DFT results

According to r2SCAN, V4Mn3Ni (#47) has a permittivity at 633 nm (ε1) of 3.3 and a permittivity at 633 nm (ε2) of 20.
At the r2SCAN level, TiPtAl (#190) shows a permittivity at 633 nm (ε1) of -1.0 and a permittivity at 633 nm (ε2) of 28.
According to r2SCAN, YAg8Al4 (#139) has a permittivity at 633 nm (ε1) of -11 and a permittivity at 633 nm (ε2) of 14.
According to r2SCAN, BaPd2PtGa4 (#166) has a permittivity at 633 nm (ε1) of -7.0 and a permittivity at 633 nm (ε2) of 15.
At the r2SCAN+U level, Ba3Ti2O6 (#139) shows a permittivity at 633 nm (ε1) of 4.0 and a permittivity at 633 nm (ε2) of 2.3.
According to r2SCAN, GdMn4Al8 (#139) has a permittivity at 633 nm (ε1) of 1.3 and a permittivity at 633 nm (ε2) of 17.
At the r2SCAN level, Sc5RhPt2 (#55) shows a permittivity at 633 nm (ε1) of -1.1 and a permittivity at 633 nm (ε2) of 15.
At the r2SCAN level, SrMgPd2Ga2 (P-3m1) shows a permittivity at 633 nm (ε1) of -6.1 and a permittivity at 633 nm (ε2) of 15.
According to r2SCAN, ErCo3Si2 (#74) has a permittivity at 633 nm (ε1) of -0.53 and a permittivity at 633 nm (ε2) of 18.
According to r2SCAN, BaCa2YAu4 (#166) has a permittivity at 633 nm (ε1) of -3.9 and a permittivity at 633 nm (ε2) of 8.0.
At the r2SCAN level, Ca2IrGa2 (#12) shows a permittivity at 633 nm (ε1) of -0.87 and a permittivity at 633 nm (ε2) of 16.
At the r2SCAN level, Ba3Al3Si2 (#63) shows a permittivity at 633 nm (ε1) of 5.6 and a permittivity at 633 nm (ε2) of 14.
At the r2SCAN level, YRhGe2 (#71) shows a permittivity at 633 nm (ε1) of 5.2 and a permittivity at 633 nm (ε2) of 16.
At the r2SCAN level, Zr6AgAu (#139) shows a permittivity at 633 nm (ε1) of -9.3 and a permittivity at 633 nm (ε2) of 27.
According to r2SCAN+rVV10, Ca2BN (#12) has a permittivity at 633 nm (ε1) of -1.3 and a permittivity at 633 nm (ε2) of 6.8.
At the r2SCAN level, TiTaMo (#12) shows a permittivity at 633 nm (ε1) of -0.98 and a permittivity at 633 nm (ε2) of 24.
According to r2SCAN, MgAu3Zn (#11) has a permittivity at 633 nm (ε1) of -21 and a permittivity at 633 nm (ε2) of 11.
According to r2SCAN, FeCo2AlC (#123) has a permittivity at 633 nm (ε1) of 0.36 and a permittivity at 633 nm (ε2) of 18.
At the r2SCAN level, Ti2NbGe6 (#21) shows a permittivity at 633 nm (ε1) of 9.1 and a permittivity at 633 nm (ε2) of 28.
According to r2SCAN, Y2Ni2Ir5 (#166) has a permittivity at 633 nm (ε1) of -8.7 and a permittivity at 633 nm (ε2) of 30.
According to r2SCAN, FeNi2Cu (#47) has a permittivity at 633 nm (ε1) of -6.2 and a permittivity at 633 nm (ε2) of 23.
According to r2SCAN, RuB (Immm) has a permittivity at 633 nm (ε1) of 5.8 and a permittivity at 633 nm (ε2) of 7.5.
According to r2SCAN, NbV2Ru (#225) has a permittivity at 633 nm (ε1) of -5.9 and a permittivity at 633 nm (ε2) of 37.
At the r2SCAN level, Sc2Mg2Zn (#139) shows a permittivity at 633 nm (ε1) of -9.4 and a permittivity at 633 nm (ε2) of 18.